Computed values

Task: estimate the DFT-r2SCAN result for AcPdRuO6 [P-31c].
Answer: energy offset ΔE to the next same-spin valence band 0.08 eV

Q: What does DFT-PBEsol give for Y4ZnC2Bi [P-6m2]?
A: The C33 is 95.26 GPa, the C44 is 23.41 GPa, the VRH Poisson's ratio is 0.326, the longitudinal wave speed cL in a polycrystal is 4.258 km s⁻¹, the polycrystalline transverse sound velocity is 2.164 km s⁻¹ and the Debye characteristic temperature from elastic data is 261.1 K.